[r2SCAN+rVV10 shifted to the HSE06 gap] Cs4H2S (space group I-42d, no. 122): photon energy at which the direct absorption coefficient reaches 1 μm⁻¹ = 3.82 eV, calculated onset energy in excess of the band gap E_g = 0.21 eV, photon energy at which the direct absorption coefficient reaches 10 μm⁻¹ = 3.97 eV, direct absorption coefficient at 589 nm = 0.00 per μm, ideal solar conversion efficiency of a 0.5 micron thick PV cell without phonon-assisted absorption = 0.2 %